First-principles data

Compound, Symmetry, Method, Result
Ba4Pt2Bi5, P2/m, r2SCAN+rVV10, unscreened free-electron (Drude) plasma energy 2.70 eV; lowest bare plasma energy over all polarisations 2.02 eV; position of the lowest plasmon resonance 10.29 eV; total solar absorptance of an opaque surface 52 %; visible transmittance T_vis at a film thickness of 10 nm 38 %; width of the energy range where the principal components of Re ε differ in sign 0.00 eV
AgGe2NiSr, "I-4m2, #119", DFT (r2SCAN), unscreened free-electron (Drude) plasma energy 5.01 eV; lowest bare plasma energy over all polarisations 4.66 eV; position of the lowest plasmon resonance 13.54 eV; total solar absorptance of an opaque surface 45 %; visible transmittance T_vis at a film thickness of 10 nm 38 %; width of the energy range where the principal components of Re ε differ in sign 0.00 eV
Bi2GaMg, "P4/mmm, #123", r2SCAN+rVV10, unscreened free-electron (Drude) plasma energy 8.03 eV; lowest bare plasma energy over all polarisations 7.58 eV; position of the lowest plasmon resonance 13.22 eV; quasi-static Q_LSPR (−ε_1/ε_2) at 633 nm 0.48; total solar absorptance of an opaque surface 25 %; visible transmittance T_vis at a film thickness of 10 nm 17 %
CaCuGeSi2Sr, "Fmmm, #69", DFT (r2SCAN), unscreened free-electron (Drude) plasma energy 1.91 eV; lowest bare plasma energy over all polarisations 1.47 eV; position of the lowest plasmon resonance 13.53 eV; total solar absorptance of an opaque surface 58 %; visible transmittance T_vis at a film thickness of 10 nm 26 %; width of the energy range where the principal components of Re ε differ in sign 0.00 eV
Sr4AuN, I41/a, DFT (r2SCAN), unscreened free-electron (Drude) plasma energy 1.56 eV; lowest bare plasma energy over all polarisations 1.19 eV; quasi-static Q_LSPR (−ε_1/ε_2) at 633 nm 0.28; total solar absorptance of an opaque surface 54 %; visible transmittance T_vis at a film thickness of 10 nm 58 %; width of the energy range where the principal components of Re ε differ in sign 0.00 eV
Y2Cu4Zn3Al, P-4m2, DFT (r2SCAN), unscreened free-electron (Drude) plasma energy 5.77 eV; lowest bare plasma energy over all polarisations 4.38 eV; position of the lowest plasmon resonance 13.24 eV; quasi-static Q_LSPR (−ε_1/ε_2) at 633 nm 1.6; total solar absorptance of an opaque surface 26 %; visible transmittance T_vis at a film thickness of 10 nm 48 %
YCoGe2, Immm, DFT (r2SCAN), unscreened free-electron (Drude) plasma energy 2.84 eV; lowest bare plasma energy over all polarisations 1.65 eV; position of the lowest plasmon resonance 16.97 eV; total solar absorptance of an opaque surface 50 %; visible transmittance T_vis at a film thickness of 10 nm 26 %; width of the energy range where the principal components of Re ε differ in sign 0.00 eV
CSScZr, "P-6m2, #187", DFT (r2SCAN), unscreened free-electron (Drude) plasma energy 3.46 eV; lowest bare plasma energy over all polarisations 1.32 eV; position of the lowest plasmon resonance 0.99 eV; width of the transparency window above the plasmon 0.00 eV; total solar absorptance of an opaque surface 58 %; visible transmittance T_vis at a film thickness of 10 nm 32 %